Computed values

| formula | space group | functional | result |
|---|---|---|---|
| Au2SnF8 | P-1 | r2SCAN+rVV10 | stiffness matrix element C11 72.8 GPa; stiffness matrix element C12 23.8 GPa; stiffness matrix element C13 29.9 GPa; stiffness matrix element C22 40.6 GPa; stiffness matrix element C23 27.0 GPa; stiffness matrix element C33 50.1 GPa |
| C₆H₇NO₃ | P2₁/m | r2SCAN+rVV10 | stiffness matrix element C11 35.0 GPa; stiffness matrix element C12 3.7 GPa; stiffness matrix element C13 14.9 GPa; stiffness matrix element C22 23.1 GPa; stiffness matrix element C23 6.0 GPa; stiffness matrix element C33 42.0 GPa |
| Ba₃CaSi₂ | Ibam | r2SCAN meta-GGA | stiffness matrix element C11 28.5 GPa; stiffness matrix element C12 18.9 GPa; stiffness matrix element C13 6.9 GPa; stiffness matrix element C22 49.6 GPa; stiffness matrix element C23 20.0 GPa; stiffness matrix element C33 42.6 GPa |
| Ti₂AuSi₂ | P4/mbm | r2SCAN meta-GGA | stiffness matrix element C11 258 GPa; stiffness matrix element C12 124 GPa; stiffness matrix element C13 113 GPa; stiffness matrix element C33 216 GPa; stiffness matrix element C44 120 GPa; stiffness matrix element C66 94.7 GPa |
| MgV₃O₈ | C2/c | r2SCAN+U | stiffness matrix element C44 38.1 GPa; stiffness matrix element C55 37.0 GPa; stiffness matrix element C66 72.7 GPa; stiffness matrix element C15 -1.3 GPa; stiffness matrix element C25 3.3 GPa; stiffness matrix element C35 7.8 GPa |
| C₁₄H₁₈O₆ | P-1 | r2SCAN+rVV10 | stiffness matrix element C45 -11.5 GPa; stiffness matrix element C46 11.8 GPa; stiffness matrix element C56 -7.6 GPa |
| Ba₃Pt₂Zn₂ | Immm | r2SCAN meta-GGA | stiffness matrix element C11 69.9 GPa; stiffness matrix element C12 25.6 GPa; stiffness matrix element C13 34.3 GPa; stiffness matrix element C22 58.9 GPa; stiffness matrix element C23 29.7 GPa; stiffness matrix element C33 45.8 GPa |
| (H₃O)(HF)F | P2₁/c | r2SCAN+rVV10 | stiffness matrix element C46 0.2 GPa |
| C₁₄H₂₃NOSi | P-1 | r2SCAN+rVV10 | stiffness matrix element C11 15.6 GPa; stiffness matrix element C12 4.3 GPa; stiffness matrix element C13 6.7 GPa; stiffness matrix element C22 16.5 GPa; stiffness matrix element C23 7.5 GPa; stiffness matrix element C33 15.8 GPa |
| ScWFe | Imma | r2SCAN meta-GGA | stiffness matrix element C11 312 GPa; stiffness matrix element C12 91.0 GPa; stiffness matrix element C13 114 GPa; stiffness matrix element C22 213 GPa; stiffness matrix element C23 88.5 GPa; stiffness matrix element C33 194 GPa |
| BaCaInGa | F-43m | r2SCAN meta-GGA | stiffness matrix element C11 49.0 GPa; stiffness matrix element C12 23.1 GPa; stiffness matrix element C44 19.6 GPa |
| In₄Sn₃O₁₂ | P1 | r2SCAN meta-GGA | stiffness matrix element C44 82.4 GPa; stiffness matrix element C55 82.5 GPa; stiffness matrix element C66 87.2 GPa; stiffness matrix element C14 -12.4 GPa; stiffness matrix element C15 -2.3 GPa; stiffness matrix element C16 20.0 GPa |
| Ni3Cr10O18 | P-3 | r2SCAN+U | stiffness matrix element C15 -0.3 GPa |
| CuC₁₀N₂H₆I₄Br₂ | P-1 | r2SCAN+rVV10 | stiffness matrix element C24 2.9 GPa; stiffness matrix element C25 -0.2 GPa; stiffness matrix element C26 -0.7 GPa; stiffness matrix element C34 2.7 GPa; stiffness matrix element C35 -5.5 GPa; stiffness matrix element C36 -3.6 GPa |
| Sc4MgRu3 | P4/mmm | r2SCAN meta-GGA | stiffness matrix element C11 188 GPa; stiffness matrix element C12 99.6 GPa; stiffness matrix element C13 75.5 GPa; stiffness matrix element C33 172 GPa; stiffness matrix element C44 43.9 GPa; stiffness matrix element C66 70.2 GPa |
| SrRh₃Si₂ | Imma | r2SCAN meta-GGA | stiffness matrix element C11 313 GPa; stiffness matrix element C12 101 GPa; stiffness matrix element C13 115 GPa; stiffness matrix element C22 264 GPa; stiffness matrix element C23 77.1 GPa; stiffness matrix element C33 264 GPa |
| PdPtCuAl | Pmmm | r2SCAN meta-GGA | stiffness matrix element C44 104 GPa; stiffness matrix element C55 108 GPa; stiffness matrix element C66 109 GPa |
| NiGa | P6/mmm | r2SCAN meta-GGA | stiffness matrix element C11 278 GPa; stiffness matrix element C12 101 GPa; stiffness matrix element C13 70.7 GPa; stiffness matrix element C33 281 GPa; stiffness matrix element C44 65.6 GPa |
| SrYMg₂ | P4/mmm | r2SCAN meta-GGA | stiffness matrix element C11 40.0 GPa; stiffness matrix element C12 26.4 GPa; stiffness matrix element C13 23.5 GPa; stiffness matrix element C33 43.7 GPa; stiffness matrix element C44 26.3 GPa; stiffness matrix element C66 35.9 GPa |
| hollandite KIr₄O₈ | C2/m | r2SCAN meta-GGA | stiffness matrix element C11 213 GPa; stiffness matrix element C12 105 GPa; stiffness matrix element C13 143 GPa; stiffness matrix element C22 411 GPa; stiffness matrix element C23 113 GPa; stiffness matrix element C33 238 GPa |
| CsOH | Pnma | r2SCAN meta-GGA | stiffness matrix element C44 7.3 GPa; stiffness matrix element C55 13.8 GPa; stiffness matrix element C66 16.2 GPa |
| Zr₂RhZn | P4/mmm | r2SCAN meta-GGA | stiffness matrix element C11 185 GPa; stiffness matrix element C12 135 GPa; stiffness matrix element C13 113 GPa; stiffness matrix element C33 173 GPa; stiffness matrix element C44 34.8 GPa; stiffness matrix element C66 54.0 GPa |
| CoNiRhPt | I-4m2 | r2SCAN meta-GGA | stiffness matrix element C11 333 GPa; stiffness matrix element C12 157 GPa; stiffness matrix element C13 195 GPa; stiffness matrix element C33 310 GPa; stiffness matrix element C44 152 GPa; stiffness matrix element C66 133 GPa |
| C₈H₈O₆Zn | C2/c | r2SCAN+rVV10 | stiffness matrix element C11 39.6 GPa; stiffness matrix element C12 24.8 GPa; stiffness matrix element C13 13.3 GPa; stiffness matrix element C22 44.0 GPa; stiffness matrix element C23 23.6 GPa; stiffness matrix element C33 57.1 GPa |